DFT results

Q: What does r2SCAN give for Li4Ag2F11 [Cm]?
A: The density ρ is 3.72 g/cc, the energy above the lowest-energy combination of other phases is 52 meV atom⁻¹ and the cohesive energy is 3.31 eV atom⁻¹.

Task: estimate the r2SCAN result for LiLaSnP2 [R-3m].
Answer: cell volume per atom 24 Å³ per atom

Task: estimate the HSE06 result for NaCaBi [P63/mmc].
Answer: theoretical bandgap energy 0.0 eV

Q: What does PBEsol give for fluorite CaF2 (-0.5% isotropic strain within the (001) plane)?
A: The electron band mass is 0.55 m_0.

Q: What does r2SCAN give for LiAlTeCl2 [Pmn21]?
A: The density ρ is 2.77 g/cc, the energy above the lowest-energy combination of other phases is 51 meV atom⁻¹ and the cohesive energy is 3.46 eV atom⁻¹.

Q: What does PBEsol give for antifluorite Na2Se [Fm-3m]?
A: The Voigt-Reuss-Hill Poisson ratio ν_VRH is 0.246, the longitudinal acoustic velocity (polycrystalline average) is 4.161 km s⁻¹, the transverse sound velocity vt of the polycrystalline aggregate is 2.414 km s⁻¹ and the elastic Debye temperature θD is 269.4 K.

Task: estimate the PBEsol result for ordered Cs0.25Na0.75I [Pm-3m].
Answer: ε∞ (isotropic average) 3.232, n∞ (orientational average) 1.798 and linear birefringence (e-ray index minus o-ray index) 0.000

Task: estimate the PBEsol result for L21 ZrPd2Al.
Answer: lowest zone-centre optic mode frequency (negative when imaginary) 70.11 cm^-1

Q: What does HSE06 give for BaICl [Pnma]?
A: The theoretical lowest direct bandgap is 4.65 eV.

Q: What does r2SCAN+rVV10 give for EuZnSbF [P4/nmm] (remark: the magnetic order is undecided)?
A: The net spin moment is 0.0 μB per atom.

Task: estimate the HSE06 result for La2Al3I12Cl3 [R3].
Answer: theoretical lowest direct bandgap 3.81 eV

Task: estimate the HSE06 result for CaCuSb [P63/mmc].
Answer: theoretical bandgap energy 0.3 eV

Task: estimate the r2SCAN result for AlSnF5 [C2/c].
Answer: highest zone-centre vibrational wavenumber excluding the longitudinal-optical (LO) shift 619 cm^-1

Task: estimate the PBE+D3(BJ) result for a 2D sheet of ZrS2 [P63mc] (layer count 2).
Answer: cleavage energy Ecl 0.4 J/m²

Task: estimate the vdW-DF-C09 result for NiOs3Al4 [Im-3m].
Answer: cell volume per atom 13 Å³ per atom

Q: What does PBEsol give for Ba2Mg4Cu11 [P-3m1]?
A: The minimum optical phonon frequency at q = 0 is 28 cm^-1, the highest zone-centre vibrational wavenumber excluding the longitudinal-optical (LO) shift is 315 cm^-1 and the in-phase vibration frequency of Ba and its periodic replicas is 61 cm^-1.

Q: What does r2SCAN give for Li2TaVO6 [R3]?
A: The enthalpy of formation is -2.7 eV atom⁻¹.

Q: What does r2SCAN give for CsCl-type RhIn [Pm-3m]?
A: The density of states within about 0.2 eV of the Fermi energy is 0.522 states/eV per atom, the mean Fermi speed is 4.046 10⁵ m/s, the Drude plasma energy ħω_p averaged over directions is 5.057 eV and the (ρλ)_avg over directions is 13.17 10⁻¹⁶ Ω m².

Q: What does r2SCAN give for MgIr5B4 [Immm]?
A: The enthalpy of formation is -0.3 eV atom⁻¹.

Task: estimate the G0W0 with spin-orbit coupling result for Ra2P2Se6 [R-3m].
Answer: theoretical bandgap energy 2.3 eV

Q: What does r2SCAN+rVV10 give for Li5O2(O2) [C2/m]?
A: The enthalpy of formation is -1.6 eV atom⁻¹.

Task: estimate the r2SCAN result for EuPtIn [Pnma].
Answer: cell volume per atom 23 Å³ per atom

Q: What does r2SCAN give for LaTl [Cmcm] (spin-restricted)?
A: The density ρ is 8.56 g/cc, the cohesive energy is 3.54 eV atom⁻¹ and the electronic DOS g(EF) is 1.022 per eV per atom.

Task: estimate the PBEsol result for NaInSe2 [R-3m] (at 4 GPa).
Answer: polycrystalline shear modulus in the Voigt-Reuss-Hill approximation 32.18 GPa, Young's modulus (Voigt–Reuss–Hill average) 81.95 GPa, C11 114.5 GPa, C12 41.96 GPa and C13 39.51 GPa